Computed values

| crystal | space group | functional | Debye characteristic temperature from elastic data [K] |
|---|---|---|---|
| strontium thioaluminate (SrAl2S4) | I422 | DFT (r2SCAN) | 352.7 |